Q: What does r²SCAN with HSE06 band edges give for Ca3Mo deposited on alumina (remark: a learned potential made the glass; doubtful)?
A: The barrier height ΦBp is 5.07 eV.

Task: estimate the r²SCAN with HSE06 band edges result for largely disordered Sc3Cd on amorphous HfO2 (remark: a learned potential made the glass; doubtful).
Answer: barrier height ΦBp 4.545 eV

Task: estimate the r²SCAN with hybrid band edges result for amorphous B0.9Hf0.1O0.94N0.4 on 4H-SiC (remark: a learned potential made the glass).
Answer: ΔEv (barrier for holes) 1.683 eV

Task: estimate the r²SCAN with HSE06 band edges result for crystalline W3AlN4 deposited on hafnium silicate, with 4.5 O/nm² at the interface (remark: a learned potential made the glass; doubtful).
Answer: barrier height ΦBp 4.239 eV

Q: What does r²SCAN with hybrid band edges give for amorphous Sc0.6Y0.4O1.5 on GaN (remark: a learned potential made the glass)?
A: The ΔEv (barrier for holes) is 1.162 eV.

Q: What does r²SCAN+rVV10 with HSE06 band edges give for HoRh(110) on top of thallium iodide (010) (remark: this method failed a lab check: a barrier's change between two metals on one substrate; 4f levels left out)?
A: The barrier height ΦBp is 1.80 eV.

Q: What does r²SCAN with HSE06 band edges give for TiW deposited on alumina (remark: a learned potential made the glass; doubtful)?
A: The barrier height ΦBp is 4.647 eV.

Q: What does r²SCAN with HSE06 band edges give for largely disordered RhZr deposited on hafnium oxide (remark: a learned potential made the glass; doubtful)?
A: The barrier height ΦBp is 4.295 eV.

Q: What does r²SCAN with hybrid band edges give for Ca0.8Zr0.2O1.2 deposited on gallium nitride (remark: a learned potential made the glass)?
A: The ΔEv (barrier for holes) is 0.633 eV.

Task: estimate the r²SCAN+rVV10 with HSE06 band edges result for Ta2GaC(0001) on top of bismuth metasilicate (110) (remark: this method failed a lab check: a barrier's change between two metals on one substrate).
Answer: barrier height ΦBp 2.76 eV

Q: What does r²SCAN with HSE06 band edges give for Mg3Ta deposited on hafnium oxide (remark: a learned potential made the glass; doubtful)?
A: The barrier height ΦBp is 4.61 eV.

Task: estimate the r²SCAN with HSE06 band edges result for Ta3Pb on amorphous HfO2 (remark: a learned potential made the glass; doubtful).
Answer: barrier height ΦBp 3.69 eV

Task: estimate the r²SCAN with HSE06 band edges result for crystalline Ta3MoC4 on amorphous HfO2 with 4.5 O/nm² between them (remark: a learned potential made the glass; doubtful).
Answer: barrier height ΦBp 2.467 eV

Q: What does r²SCAN+rVV10 with HSE06 band edges give for titanium diselenide (0001) on top of bismuth diselenide (100) (remark: this method failed a lab check: a barrier's change between two metals on one substrate)?
A: The barrier height ΦBp is 0.234 eV.

Q: What does r²SCAN+rVV10 with HSE06 band edges give for the silver(111)/1L bismuth oxychloride contact (remark: this method failed a lab check: a barrier's change between two contacts, against spectra)?
A: The barrier height ΦBp is 3.80 eV.

Q: What does r²SCAN with hybrid band edges give for amorphous Al0.6Nb0.4O1.9 on GaN (remark: a learned potential made the glass)?
A: The ΔEv (barrier for holes) is 1.616 eV.

Q: What does r²SCAN+rVV10 with HSE06 band edges give for yttrium dihydride (110) on top of bismuth niobate (010) (remark: this method failed a lab check: a barrier's change between two metals on one substrate)?
A: The barrier height ΦBp is 3.28 eV.

Task: estimate the r²SCAN with HSE06 band edges result for titanium trialuminide deposited on zirconia (remark: a learned potential made the glass; doubtful).
Answer: barrier height ΦBp 4.232 eV

Q: What does r²SCAN with HSE06 band edges give for BiPt on amorphous HfO2 (remark: a learned potential made the glass; doubtful)?
A: The barrier height ΦBp is 3.54 eV.

Task: estimate the r²SCAN with hybrid band edges result for amorphous Ga0.9Be0.1O1.05N0.26 on GaN (remark: a learned potential made the glass).
Answer: ΔEv (barrier for holes) 0.338 eV

Task: estimate the r²SCAN with hybrid band edges result for amorphous Nb0.6Sc0.4O2.1 on 4H-SiC (remark: a learned potential made the glass).
Answer: ΔEv (barrier for holes) 2.37 eV

Task: estimate the r²SCAN with hybrid band edges result for Si0.3Ti0.7O2 deposited on gallium nitride (remark: a learned potential made the glass).
Answer: ΔEv (barrier for holes) 1.483 eV

Task: estimate the r²SCAN with HSE06 band edges result for Sr on amorphous HfSiO4 (remark: a learned potential made the glass; doubtful).
Answer: barrier height ΦBp 5.153 eV

Q: What does r²SCAN with HSE06 band edges give for largely disordered Zr3Cu deposited on zirconia, with 4.5 O/nm² at the interface (remark: a learned potential made the glass; doubtful)?
A: The barrier height ΦBp is 4.252 eV.

Task: estimate the r²SCAN with HSE06 band edges result for largely disordered SrW deposited on hafnium oxide, with 4.5 O/nm² at the interface (remark: a learned potential made the glass; doubtful).
Answer: barrier height ΦBp 4.576 eV

Task: estimate the r²SCAN with HSE06 band edges result for crystalline W3HfN4 on amorphous HfO2 with 4.5 O/nm² between them (remark: a learned potential made the glass; doubtful).
Answer: barrier height ΦBp 3.404 eV

Q: What does r²SCAN with HSE06 band edges give for largely disordered Rh3Zr on amorphous ZrO2 with 7 O/nm² between them (remark: a learned potential made the glass; doubtful)?
A: The barrier height ΦBp is 3.111 eV.

Task: estimate the r²SCAN with hybrid band edges result for La0.6Zr0.4O1.46N0.16 deposited on gallium nitride (remark: a learned potential made the glass).
Answer: ΔEv (barrier for holes) -0.113 eV

Q: What does r²SCAN with hybrid band edges give for amorphous Ti0.8Si0.2O2 on monolayer MoS2 (remark: a learned potential made the glass; this method failed its lab check)?
A: The ΔEv (barrier for holes) is 2.478 eV.

Task: estimate the r²SCAN with hybrid band edges result for La0.6Al0.4O1.5 deposited on gallium nitride (remark: a learned potential made the glass).
Answer: ΔEv (barrier for holes) 1.02 eV

Task: estimate the r²SCAN with HSE06 band edges result for PtRh deposited on silica (remark: a learned potential made the glass; doubtful).
Answer: barrier height ΦBp 4.32 eV

Q: What does r²SCAN with HSE06 band edges give for the interface between Nb3Ir and N-terminated diamond(111) (remark: this method failed its lab check)?
A: The barrier height ΦBp is 4.69 eV.